Simulation summary

r2SCAN predicts that Dy₂Tl (Pmmn) has a volume of the unit cell (Z = 4) of 333.2 Å³.
r2SCAN predicts that O₆PoTi₂ (P3̄1m) has a volume of the unit cell (9 atoms) of 107.0 Å³ and a volume per atom of 11.89 Å³.
PET-OMat-S (machine-learned potential) predicts that LuCo (Pm-3m) has a unit cell volume (2 atoms) of 34.52 Å³.
LDA gives AgIn₃Ir₂ (P4/mmm) a cell volume V of 103.3 Å³ and a number of atoms in the cell of 6.
r2SCAN+rVV10 gives Be₂IrNdPt₂ (Cmmm) a unit-cell volume of 179.5 Å³ and a number of formula units Z of 2.
PET-OMat-S (machine-learned potential) gives As₂BaHgSr (Cmc2₁) a volume of the conventional unit cell (Z = 4) of 625.3 Å³ and a volume per atom of 31.26 Å³.
PBEsol predicts that BeSnPAs (Cc) has a volume of the unit cell (Z = 4) of 330.6 Å³.
r2SCAN+rVV10 predicts that Ca₄Sb₂Te (I4̄2d) has a conventional cell volume (Z = 4) of 840.8 Å³.
HSE06 gives HgS₃Zn₂ (Cmc2₁) a unit cell volume of 523.1 Å³ and a number of atoms in the cell of 24.
BLYP gives CoSbSn (F4̄3m) a unit cell volume of 259.4 Å³, a number of atoms in the cell of 12 and a volume per atom of 21.62 Å³.
r2SCAN predicts that HfSSe (R3̄m) has a volume of the conventional unit cell (hexagonal axes) of 461.7 Å³ and a number of formula units Z of 6.
r2SCAN+U predicts that CsFeO2 (P21/c) has a unit cell volume (48 atoms) of 958.6 Å³ and a volume per atom of 19.97 Å³.
r2SCAN+rVV10 gives lithium trisilicate (Li₂Si₃O₇) (Cmc2₁) a unit cell volume (48 atoms) of 553.4 Å³ and a volume per atom of 11.53 Å³.
PBEsol predicts that BaO₆Sc₂Zr (Pmc2₁) has a unit-cell volume of 251.8 Å³, a number of formula units Z of 2 and a volume per atom of 12.59 Å³.
optPBE-vdW gives Ga₂HgSeTe₃ (P1) a cell volume (7 atoms) of 225.8 Å³ and a volume per atom of 32.25 Å³.
PBEsol predicts that AlGaN₂ (P4/nmm) has a cell volume (8 atoms) of 70.99 Å³.